First-principles data

Q: What does r2SCAN+rVV10 give for the rubidium potassium sulfide Rb$_3$KS$_2$ [P$\bar{4}$m2]?
A: The constant-volume heat capacity at 50 K is 77.4 J/(mol K), the constant-volume heat capacity at 100 K is 121.2 J/(mol K), the constant-volume heat capacity at 200 K is 141.6 J/(mol K), the constant-volume heat capacity at 298 K is 145.8 J/(mol K), the constant-volume heat capacity at 600 K is 148.8 J/(mol K) and the constant-volume heat capacity at 1000 K is 149.4 J/(mol K).

Task: estimate the DFT (r2SCAN) result for the La-Sc compound LaSc$_5$ [Cm].
Answer: convex hull distance ΔE$_{hull}$ 65 meV per atom, E$_{coh}$ 3.95 eV/atom, total density of states (TDOS) at E$_F$ 1.06 per eV per atom, γ$_{band}$ 14.94 mJ/(mol K²) and ρ 3.74 g/cc

Task: estimate the PBEsol+DMFT result for Ti2ZnAl3 [P2/m].
Answer: electronic specific heat coefficient C$_{el}$/T 8.676 mJ/(mol K²)

Task: estimate the DFT (r2SCAN) result for the Ba-Mg-Cu compound BaMgCu$_2$ [R$\bar{3}$m].
Answer: convex hull distance ΔE$_{hull}$ 59 meV per atom, E$_{coh}$ 2.92 eV/atom, total density of states (TDOS) at E$_F$ 0.57 per eV per atom, γ$_{band}$ 5.40 mJ/(mol K²) and ρ 4.83 g/cc

Q: What does DFT (r2SCAN) give for the Pd-Cu-Au compound Pd$_2$Cu$_2$Au [C2/m]?
A: The convex hull distance ΔE$_{hull}$ is 26 meV per atom, the E$_{coh}$ is 3.99 eV/atom, the total density of states (TDOS) at E$_F$ is 0.30 per eV per atom, the γ$_{band}$ is 3.55 mJ/(mol K²), the ρ is 12.6 g/cc and the SOC-corrected formation energy is -0.117 eV/atom.

Task: estimate the r2SCAN+rVV10 result for the Ba-Ca-Bi compound BaCa$_2$Bi$_2$ [P$\bar{3}$m1].
Answer: constant-volume heat capacity at 50 K 67.0 J/(mol K), constant-volume heat capacity at 100 K 101.0 J/(mol K), constant-volume heat capacity at 200 K 117.5 J/(mol K), constant-volume heat capacity at 298 K 121.5 J/(mol K), constant-volume heat capacity at 600 K 124.0 J/(mol K) and constant-volume heat capacity at 1000 K 124.5 J/(mol K)

Q: What does DFT (r2SCAN) give for the manganese nickel germanide Mn$_3$Ni$_{12}$Ge [P4/mmm]?
A: The convex hull distance ΔE$_{hull}$ is 4 meV per atom, the E$_{coh}$ is 4.55 eV/atom, the total density of states (TDOS) at E$_F$ is 0.53 per eV per atom, the γ$_{band}$ is 19.8 mJ/(mol K²) and the ρ is 8.76 g/cc.

Task: estimate the DFT (r2SCAN) result for the cobalt silicide CoSi [C2/m].
Answer: lowest Γ-point phonon frequency excluding acoustic modes (imaginary reported as negative) 207.3 cm-1, mean linear expansion coefficient α at room temperature 8.691 10⁻⁶/K, Grüneisen coefficient at a temperature of 300 K 1.804, heat capacity C$_p$ at room temperature 43.46 J/(mol K) and S at 298.15 K 41.42 J/(mol K)
In experiments on CoSi (P213), the linear thermal expansion coefficient is 10.6 10⁻⁶/K (300 to 1073 K), the heat capacity is 10.6 cal/(mol K) (293 K) and the standard entropy is 10.3 cal/(mol K) (single crystal, 298 K).

Task: estimate the DFT (r2SCAN) result for Sr2CuZn3Ge4 [P-4m2].
Answer: convex hull distance ΔE$_{hull}$ 28 meV per atom, E$_{coh}$ 3.14 eV/atom, total density of states (TDOS) at E$_F$ 0.27 per eV per atom, γ$_{band}$ 6.3 mJ/(mol K²) and ρ 6.11 g/cc

Task: estimate the DFT (r2SCAN) result for C15 ZrMo2 [Fd-3m].
Answer: convex hull distance ΔE$_{hull}$ 0.0 meV per atom, E$_{coh}$ 5.78 eV/atom, total density of states (TDOS) at E$_F$ 0.50 per eV per atom, γ$_{band}$ 3.54 mJ/(mol K²) and ρ 8.58 g/cc
When ZrMo2 (Fd-3m) is measured, the density is 8605 kg/m³ (C15 Laves, polycrystal, X-ray density).

Q: What does DFT (r2SCAN) give for the nickel gallium silicide Ni$_7$GaSi$_2$ [I4/mmm]?
A: The convex hull distance ΔE$_{hull}$ is 86 meV per atom, the E$_{coh}$ is 4.83 eV/atom, the total density of states (TDOS) at E$_F$ is 0.34 per eV per atom, the γ$_{band}$ is 8.1 mJ/(mol K²) and the ρ is 7.63 g/cc.

Q: What does DFT (r2SCAN) give for the chromium gallium germanide Cr$_6$GaGe [Pm$\bar{3}$]?
A: The convex hull distance ΔE$_{hull}$ is 79 meV per atom, the E$_{coh}$ is 3.43 eV/atom, the total density of states (TDOS) at E$_F$ is 0.48 per eV per atom, the γ$_{band}$ is 9.04 mJ/(mol K²) and the ρ is 7.20 g/cc.

Task: estimate the DFT (r2SCAN) result for amorphous Ti-Ni-Fe (32 at.% Ni and 12 at.% Fe, balance Ti) (remark: a learned potential made the glass).
Answer: vibrational entropy at room temperature 3.75 k_B per atom and energy of zero-point motion 34.3 meV per atom

Task: estimate the DFT (r2SCAN) result for the magnesium cadmium sulfide MgCdS$_2$ [Cm].
Answer: vibrational entropy at 50 K 16.8 J/(mol K), vibrational entropy at 100 K 42.8 J/(mol K), vibrational entropy at 200 K 89.2 J/(mol K), vibrational entropy at 298 K 123.2 J/(mol K), vibrational entropy at 600 K 189.2 J/(mol K) and vibrational entropy at 1000 K 239.2 J/(mol K)

Task: estimate the DFT (r2SCAN) result for the calcium indium oxide Ca$_9$In$_3$O$_2$ [C2/m].
Answer: constant-volume heat capacity at 50 K 116 J/(mol K), constant-volume heat capacity at 100 K 228 J/(mol K), constant-volume heat capacity at 200 K 307 J/(mol K), constant-volume heat capacity at 298 K 328 J/(mol K), constant-volume heat capacity at 600 K 343 J/(mol K) and constant-volume heat capacity at 1000 K 347 J/(mol K)

Q: What does DFT (r2SCAN) give for the manganese platinum antimonide MnPt$_3$Sb$_8$ [R$\bar{3}$]?
A: The convex hull distance ΔE$_{hull}$ is 31 meV per atom, the E$_{coh}$ is 3.79 eV/atom, the total density of states (TDOS) at E$_F$ is 0.17 per eV per atom, the γ$_{band}$ is 4.8 mJ/(mol K²), the ρ is 9.62 g/cc and the SOC-corrected formation energy is -0.395 eV/atom.

Task: estimate the DFT (r2SCAN) result for the yttrium iridium germanide Y$_2$IrGe$_2$ [P4/mbm].
Answer: convex hull distance ΔE$_{hull}$ 49 meV per atom, E$_{coh}$ 5.59 eV/atom, total density of states (TDOS) at E$_F$ 0.46 per eV per atom, γ$_{band}$ 5.40 mJ/(mol K²), ρ 8.67 g/cc and SOC-corrected formation energy -0.964 eV/atom

Q: What does DFT (r2SCAN) give for the Ba-Sr-Au compound Ba$_5$SrAu$_3$ [P2/m]?
A: The convex hull distance ΔE$_{hull}$ is 0.0 meV per atom, the E$_{coh}$ is 3.04 eV/atom, the total density of states (TDOS) at E$_F$ is 0.76 per eV per atom, the γ$_{band}$ is 16.20 mJ/(mol K²), the ρ is 5.25 g/cc and the SOC-corrected formation energy is -0.566 eV/atom.

Task: estimate the PBEsol+DMFT result for the thallium rhodium fluoride Tl$_2$RhF$_6$ [Fm$\bar{3}$m] (uniaxial [110] strain of -3%, laterally clamped).
Answer: electronic specific heat coefficient C$_{el}$/T 22.149 mJ/(mol K²)

Task: estimate the DFT (r2SCAN) result for the Au-Ga-Bi compound Au$_2$GaBi [R$\bar{3}$m].
Answer: convex hull distance ΔE$_{hull}$ 58 meV per atom, E$_{coh}$ 3.05 eV/atom, total density of states (TDOS) at E$_F$ 0.40 per eV per atom, γ$_{band}$ 3.72 mJ/(mol K²), ρ 12.85 g/cc and SOC-corrected formation energy -0.046 eV/atom

Q: What does DFT (r2SCAN) give for Zr$_4$As$_3$P [P$\bar{3}$m1]?
A: The convex hull distance ΔE$_{hull}$ is 1 meV per atom, the E$_{coh}$ is 5.76 eV/atom, the total density of states (TDOS) at E$_F$ is 0.30 per eV per atom, the γ$_{band}$ is 5.60 mJ/(mol K²) and the ρ is 6.45 g/cc.

Q: What does PBEsol+DMFT give for the (100) surface of WRu4Al3 [I4/mmm] (8.5 Å film)?
A: The electronic specific heat coefficient C$_{el}$/T is 13.936 mJ/(mol K²).

Task: estimate the r2SCAN, harmonic, at constant volume result for Ni7PtGe8 [P-1].
Answer: constant-volume heat capacity at 298 K (r2SCAN, harmonic approximation) 373 J/(mol K)

Task: estimate the DFT (r2SCAN) result for the yttrium magnesium platinum germanide Y$_2$MgPt$_4$Ge$_3$ [P$\bar{4}$m2].
Answer: convex hull distance ΔE$_{hull}$ 57 meV per atom, E$_{coh}$ 5.40 eV/atom, total density of states (TDOS) at E$_F$ 0.63 per eV per atom, γ$_{band}$ 14.8 mJ/(mol K²), ρ 10.76 g/cc and SOC-corrected formation energy -0.957 eV/atom